Computed values

At the r2SCAN+D3(BJ) level, Pt5SSe4Te5 (P3m1) (-0.5% biaxial strain in the (0001) plane) shows a lattice strain Δd/d0 of the (0001) planes of 0.773 %.

At the DFT-r2SCAN level, ordered GaAs0.4Sb0.6 (R3m) (+1.5% (0001) biaxial strain) shows a lattice strain Δd/d0 of the (0001) planes of -0.666 %.

At the HSE06+D3 level, HgP2 (P6_3/mmc) (+2% (0001) biaxial strain) shows a lattice strain Δd/d0 of the (0001) planes of -0.485 %.

At the DFT-r2SCAN level, Cu4Pt3 (R3m) (-1% (0001) biaxial strain) shows a lattice strain Δd/d0 of the (0001) planes of 0.922 %.

At the DFT-PBEsol level, ZrSiC2 (P3m1) (+1% (0001) biaxial strain) shows a lattice strain Δd/d0 of the (0001) planes of -0.626 %.

According to r2SCAN+rVV10, ordered ZrS1.5Te0.5 (P3m1) (-0.5% (0001) biaxial strain) has a lattice strain Δd/d0 of the (0001) planes of 0.241 %.

According to DFT-HSE06, Mn2SrBa2O8 (R-3m) (-0.75% (0001) biaxial strain) has a lattice strain Δd/d0 of the (0001) planes of 0.518 %.

At the DFT-r2SCAN level, CoIrV (P6_3/mmc) (-1.5% (0001) biaxial strain) shows a lattice strain Δd/d0 of the (0001) planes of 0.907 %.

According to DFT-HSE06, gurimite (V2Ba3O8) (-1% (0001) biaxial strain) has a lattice strain Δd/d0 of the (0001) planes of 0.700 %.